First-principles data

r2SCAN shifted to the HSE06 gap run on Ag3In(PO4)2 (C2/m) finished: refractive index at 589 nm at 23° to the c axis = 1.87, refractive index for 589 nm light polarised parallel to the b-axis = 1.87, refractive index at 589 nm for light polarized at 18° to a = 1.88
r2SCAN+rVV10 shifted to the HSE06 gap run on Ag2Ga2Te3S (C2) finished: n(589 nm) nearly ⊥ bc = 3.35, refractive index at 589 nm at 7° to the c axis = 3.41, refractive index for 589 nm light polarised parallel to the b-axis = 3.42